Simulation summary

We ran r²SCAN+U on Cr₂NiBaO₈ (No. 148) and found that its mean electron effective mass is 8.80 m_e. We ran r2SCAN meta-GGA on potassium barium hexanitrocuprate(II) (No. 69) and found that its mean electron effective mass is 3.20 m_e. We ran GLLB-SC on 1T-hafnium diselenide (No. 164) (-1.5% uniaxial strain parallel to [0001]) and found that its mean electron effective mass is 0.50 m_e. When CaSrRb₂As₂ (No. 115) is calculated with SCAN, the mean electron effective mass is 0.25 m_e. When Ag2CrGaO4 (C2/m) is calculated with DFT (PBEsol), the mean electron effective mass is 0.67 m_e. When Ni₂LaO₄ (No. 15) is calculated with r²SCAN+U, the mean electron effective mass is 0.86 m_e. When W₃FeLi₄O₁₂ (No. 3) is calculated with r²SCAN+U, the mean electron effective mass is 2.60 m_e. When NiFr₂F₆ (No. 225) ((001) biaxial strain, ε∥ = +1.5%, ε⊥ = 0) is calculated with DFT (PBEsol) (remark: doubtful), the mean electron effective mass is 5.47 m_e.